| compound | space group | functional | result |
|---|---|---|---|
| tetragonal LiMnSb | P4/nmm | r²SCAN | n(Mn 3d) per atom summed over filled states 5.5; manganese 3d band centre (filled states only, valence band top at zero) -3.30 eV; n(Sb 5s) per atom summed over filled states 1.7; antimony 5s band centre (filled states only, valence band top at zero) -9.33 eV; n(Sb 5p) per atom summed over filled states 4.6; antimony 5p band centre (filled states only, valence band top at zero) -2.34 eV |
| orthorhombic Ca2PaH8 | Immm | r²SCAN | n(Pa 6d) per atom summed over filled states 3.0; occupied Pa 6d band centre relative to EF -4.67 eV; n(Pa 5f) per atom summed over filled states 1.7; occupied Pa 5f band centre relative to EF -1.61 eV; n(H 1s) per atom summed over filled states 1.3; occupied H 1s band centre relative to EF -4.43 eV |
| tetragonal Sc2AgIn | P4/mmm | r²SCAN | n(Sc 3d) per atom summed over filled states 1.8; occupied Sc 3d band centre relative to EF -1.71 eV; n(Ag 4d) per atom summed over filled states 9.7; occupied Ag 4d band centre relative to EF -5.14 eV; n(In 5s) per atom summed over filled states 1.3; occupied In 5s band centre relative to EF -6.04 eV |
| monoclinic C11H18O3S2 | P21 | r2SCAN+rVV10 | n(C 2p) per atom summed over filled states 2.8; carbon 2p band centre (filled states only, valence band top at zero) -5.56 eV; n(H 1s) per atom summed over filled states 0.7; hydrogen 1s band centre (filled states only, valence band top at zero) -5.59 eV; n(O 2p) per atom summed over filled states 4.5; oxygen 2p band centre (filled states only, valence band top at zero) -4.18 eV |
| rhombohedral Rb3K4LiI8 | R-3m | r2SCAN+rVV10 | n(Rb 4p) per atom summed over filled states 6.0; rubidium 4p band centre (filled states only, valence band top at zero) -9.33 eV; n(K 3p) per atom summed over filled states 6.0; potassium 3p band centre (filled states only, valence band top at zero) -12.31 eV; n(I 5p) per atom summed over filled states 5.7; iodine 5p band centre (filled states only, valence band top at zero) -0.59 eV |
| cubic La4O | Pm-3m | r2SCAN+rVV10 | n(La 5d) per atom summed over filled states 2.1; occupied La 5d band centre relative to EF -1.00 eV; n(La 4f) per atom summed over filled states 0.1; occupied La 4f band centre relative to EF -1.36 eV; n(O 2p) per atom summed over filled states 4.7; occupied O 2p band centre relative to EF -4.70 eV |
| tetragonal AgCuCdSiSe4 | I-4 | r²SCAN | n(Ag 4d) per atom summed over filled states 9.9; silver 4d band centre (filled states only, valence band top at zero) -3.55 eV; n(Cu 3d) per atom summed over filled states 9.8; copper 3d band centre (filled states only, valence band top at zero) -1.53 eV; n(Cd 4d) per atom summed over filled states 10; cadmium 4d band centre (filled states only, valence band top at zero) -8.88 eV |
| monoclinic Ag5Au5Ga2 | C2/m | r²SCAN | n(Ag 4d) per atom summed over filled states 9.9; occupied Ag 4d band centre relative to EF -4.69 eV; n(Au 5d) per atom summed over filled states 9.7; occupied Au 5d band centre relative to EF -4.74 eV; n(Ga 4s) per atom summed over filled states 1.4; occupied Ga 4s band centre relative to EF -6.73 eV |